First-principles data

[r2SCAN] CuNi2Pd3 (C2/m): cell volume V = 157.4 Å³, number of atoms in the cell = 12, volume per atom = 13.12 Å³
[vdW-DF-cx] vacancy-ordered double perovskite Br6Rb2Te: volume of the unit cell (36 atoms) = 1244 Å³, volume per atom = 34.54 Å³
[r2SCAN] In2Se3 (C2/m): cell volume V = 576.8 Å³, number of atoms in the cell = 20
[LDA] Cd2AuZn3 (R-3m): cell volume (hexagonal axes) = 289.0 Å³, number of atoms in the cell = 18
[r2SCAN0] CsLu7Se11 (Cmce): unit cell volume = 4358 Å³, number of formula units Z = 8
[r2SCAN+rVV10] Cu4S4Ti (P-43m): unit cell volume (Z = 1) = 152.5 Å³
[PBEsol] BTi (Pnma): volume of the conventional unit cell (Z = 4) = 83.18 Å³, volume per atom = 10.40 Å³
[MACE-MPA-0 (machine-learned potential)] Co3MoRu3Ti (P4mm): cell volume V = 104.7 Å³, number of atoms in the cell = 8, volume per atom = 13.08 Å³
[LAK] Bi3(TeO6)(BO3) (P63): unit cell volume (28 atoms) = 406.3 Å³
[r2SCAN] KO6PtRuSr (P21/m): cell volume (Z = 2) = 295.6 Å³
[rev-vdW-DF2] BiSe2 (P-3m1): unit cell volume = 80.73 Å³, number of formula units Z = 1, volume per atom = 26.91 Å³
[r2SCAN] BiRh2 (Fm-3m): unit cell volume (Z = 4) = 234.3 Å³
[r2SCAN] Au3SZr5 (P63/mcm): cell volume V (Z = 2) = 351.9 Å³
[HSE06] LiH3N3C3O3Cl (R3m): unit cell volume (hexagonal axes) = 509.5 Å³, number of formula units Z = 3
[r2SCAN] Fe3GeZr8 (P422): volume of the conventional unit cell = 232.9 Å³, number of formula units Z = 1
[r2SCAN] GeLi2Zn (F-43m): cell volume V (16 atoms) = 226.9 Å³
[MACE-MPA-0 (machine-learned potential)] HfO8SiZr2 (Pm): cell volume (Z = 1) = 141.5 Å³
[r2SCAN] omega-phase Ti: cell volume = 51.10 Å³, number of atoms in the cell = 3
[MACE-MPA-0 (machine-learned potential)] N3NbZr2 (Immm): unit cell volume = 141.9 Å³, number of formula units Z = 2
[r2SCAN] CaO5SiTi (C2/c): unit-cell volume = 368.3 Å³, number of formula units Z = 4
[r2SCAN] CsK2NaGe9 (I4mm): unit cell volume (Z = 2) = 831.0 Å³
[PET-OMat-S (machine-learned potential)] ZrAlGe (Cmcm): unit cell volume = 222.4 Å³, number of atoms in the cell = 12, volume per atom = 18.53 Å³
[PBEsol] F3MoO3Rb3 (R3): cell volume V (hexagonal axes) = 564.2 Å³, number of formula units Z = 3
[r2SCAN] Al3Mn3V2 (Immm): volume of the conventional unit cell = 220.6 Å³, number of atoms in the cell = 16
[PBEsol] CoCuNi (Imm2): unit cell volume = 64.19 Å³, number of formula units Z = 2
[GFN1-xTB (tight binding)] Al3As4Ga (R3m): unit-cell volume (hexagonal axes) = 534.1 Å³, number of atoms in the cell = 24, volume per atom = 22.25 Å³
[r2SCAN+rVV10] BiLaMg2O6 (R-3): unit-cell volume (hexagonal axes) = 409.4 Å³, number of atoms in the cell = 30
[PBEsol] SrCa2SSe2 (Immm): unit-cell volume = 308.5 Å³, number of formula units Z = 2
[PBEsol] Al4AsN3 (P-43m): unit cell volume = 104.3 Å³, number of formula units Z = 1, volume per atom = 13.04 Å³
[rVV10] C40 CrSi2: cell volume V (Z = 3) = 107.8 Å³, volume per atom = 11.98 Å³
[r2SCAN] Ag3Pt7 (Amm2): unit cell volume (20 atoms) = 315.0 Å³
[N12] InCu2Ga3O6 (C2/m): unit cell volume = 278.7 Å³, number of formula units Z = 2, volume per atom = 11.61 Å³